Calculated properties

## Sc2ZrCu3Al3 (Amm2, orthorhombic)
r2SCAN results
absorption of a small sphere in water (400 to 700 nm): 16 μm²/μm³
absorption of a small sphere in water (700 to 1350 nm): 5.0 μm²/μm³

## MnCu2Zn6(001) surface (C2/m, monoclinic), 11.3 Å slab
PBEsol results
remark: not the ground state; doubtful
spin polarisation near the Fermi level: -26.58 %

## Sc3Zr2NbN6 (C2/m, monoclinic)
r2SCAN results
quadrupole coupling size (Nb): 9.46 MHz
highest NQR line (Nb): 1.53 MHz

## RbCuCoTe2 (I-4m2, tetragonal), at the lattice parameters of RbCuMnTe2
PBEsol+DMFT results
largest lasting moment of a d shell in the paramagnet: 2.854 μB
largest instantaneous moment of a d shell: 2.890 μB

## ordered La2Ge0.5Si0.5 (Pmmn, orthorhombic)
r2SCAN results
states at the Fermi level per eV per atom of its element (La 5d): 0.83
states at the Fermi level per eV per atom of its element (La 4f): 0.11
states at the Fermi level per eV per atom of its element (Ge 4s): 0.017
states at the Fermi level per eV per atom of its element (Ge 4p): 0.24
states at the Fermi level per eV per atom of its element (Si 3p): 0.18

## LuVPO (Pmma, orthorhombic)
WC results
magnetic moment: 0.00 μB/atom

## Ti2NbNi (P4/mmm, tetragonal)
r2SCAN results
permittivity at 633 nm (ε1): -6.4
permittivity at 633 nm (ε2): 20

## FeNi5Zn2 (I4/mmm, tetragonal)
r2SCAN results
states at the Fermi level per eV per atom of its element (Fe 3d): 0.24
states at the Fermi level per eV per atom of its element (Ni 3d): 0.40
states at the Fermi level per eV per atom of its element (Zn 3d): 0.007

## TlGaBr3 (P21/c)
r2SCAN+rVV10 results
energy above hull: 0.0 meV/atom
cohesive energy: 2.90 eV/atom
density: 5.24 g/cm³
formation energy with spin-orbit coupling: -0.900 eV/atom

## glassy Si-Al-Sr-Zr-O-N (cation ratio Si:Al:Sr:Zr = 31:23:23:23, N/(N+O) = 0.44)
r2SCAN+rVV10 results
remark: a learned potential made the glass
mean Born charge (Al): 2.65 e
mean Born charge (N): -2.54 e
mean Born charge (O): -2.16 e
mean Born charge (Si): 3.11 e
mean Born charge (Sr): 2.56 e
mean Born charge (Zr): 4.27 e

## ErBe3P3 (R-3, rhombohedral)
r2SCAN results
volume: 16.0 Å³/atom

## glassy Sn–As–Sb–Te (15 at.% Sn, 50 at.% As, 5 at.% Sb and 30 at.% Te)
r2SCAN+rVV10 results
remark: a learned potential made the glass
harmonic heat capacity (100 K): 0.192 J/(g K)
harmonic heat capacity (150 K): 0.220 J/(g K)
harmonic heat capacity (200 K): 0.232 J/(g K)
harmonic heat capacity (250 K): 0.238 J/(g K)
harmonic heat capacity (300 K): 0.242 J/(g K)
harmonic heat capacity (400 K): 0.245 J/(g K)